Computed values

Formula & Space group & Functional & Average imaginary part of the interband relative permittivity (800–2500 nm) \\
\hline
Zr$_{4}$O & Cmce & DFT-r2SCAN & 35 \\
Li2CuSn & F-43m & DFT-r2SCAN & 7.3 \\
Mg$_{3}$Cu$_{2}$ & P$\bar{3}$m1 & DFT-r2SCAN & 21 \\
La3Co2Sn7 & Cmmm & DFT-r2SCAN & 32 \\
LaCu$_{4}$Si$_{2}$ & Cmmm & DFT-r2SCAN & 20 \\
Y$_{2}$Ru$_{2}$Si$_{2}$C & C2/m & DFT-r2SCAN & 27 \\
LaPt5Si2 & Immm & DFT-r2SCAN & 36 \\
Li$_{2}$Ga & Cmcm & DFT-r2SCAN & 9.3 \\
MnCoP & Pnma & DFT-r2SCAN & 32 \\
LaCoRhAs$_{2}$ & P4/nmm & DFT-r2SCAN & 28 \\
CaAg$_{6}$Au$_{6}$ & Immm & DFT-r2SCAN & 32 \\
Sr$_{3}$Au$_{5}$ & Cmcm & DFT-r2SCAN & 31 \\
Pd$_{3}$Al & I4/mcm & DFT-r2SCAN & 34 \\
La2Ru2Si2C & C2/m & DFT-r2SCAN & 25 \\
Lu3Pd2Ga9 & Immm & DFT-r2SCAN & 39 \\
BaAl2Si2 & I4/mmm & DFT-r2SCAN & 11 \\
ErZrSb & I4/mmm & DFT-r2SCAN & 25 \\
Pu$_{2}$H$_{3}$Cl & P$\bar{3}$m1 & DFT-r2SCAN & 7.6 \\
La3Co2Al3 & C2/m & DFT-r2SCAN & 38 \\
Pd2Au2Zn & C2/m & DFT-r2SCAN & 23 \\
ZrPdAu$_{2}$ & Pmmn & DFT-r2SCAN & 27 \\
Hf$_{3}$Pd$_{4}$Ge$_{2}$Si$_{2}$ & Immm & DFT-r2SCAN & 32 \\
Y$_{2}$AuSi$_{3}$ & Fmmm & DFT-r2SCAN & 22 \\
Sc$_{8}$CAs$_{3}$Se$_{4}$ & R$\bar{3}$m & DFT-r2SCAN & 3.7 \\